DFT results

Cd2ZnS3 (Imm2); r2SCAN; cell volume V (12 atoms) 279.7 Å³; volume per atom 23.31 Å³
CsSbF6 (#148); PBE; cell volume V (hexagonal axes, Z = 3) 495.1 Å³
In2Cd3Pd2 (#72); r2SCAN; cell volume V 549.4 Å³; number of formula units Z 4
CrReB2 (#38); PBEsol; cell volume V 72.32 Å³; number of formula units Z 2
spinel CdGa2O4 (Fd-3m); PBE; cell volume V 670.7 Å³; number of formula units Z 8
PdPtNiHf (#47); SevenNet-l3i5 (machine-learned potential); cell volume V 61.30 Å³; number of atoms in the cell 4
Cu3PdPt2 (#123); MACE-MPA-0 (machine-learned potential); cell volume V (6 atoms) 83.00 Å³
HgCdTe2 (#115); PBEsol; cell volume V 137.7 Å³; number of formula units Z 1; volume per atom 34.43 Å³
VTi3C4 (#166); r2SCAN; cell volume V (hexagonal axes, Z = 3) 235.0 Å³; volume per atom 9.790 Å³
Mo6NaKSe6 (#174); r2SCAN; cell volume V 314.4 Å³; number of atoms in the cell 14
InAgRb2Cl6 double perovskite (#225); HSEsol; cell volume V (Z = 4) 1098 Å³; volume per atom 27.44 Å³
LiOH (#129); r2SCAN0; cell volume V (6 atoms) 52.32 Å³; volume per atom 8.720 Å³
HfCl2I2 (#13); r2SCAN+rVV10; cell volume V 343.9 Å³; number of atoms in the cell 10
Mg2SrBaSiGe (#44); HSE06; cell volume V 657.7 Å³; number of formula units Z 4; volume per atom 27.40 Å³
MoCa2O4 (#61); r2SCAN+U+rVV10; cell volume V (Z = 4) 366.5 Å³; volume per atom 13.09 Å³
Al4IrPt3 (#146); r2SCAN+rVV10; cell volume V (hexagonal axes, Z = 3) 343.0 Å³; volume per atom 14.29 Å³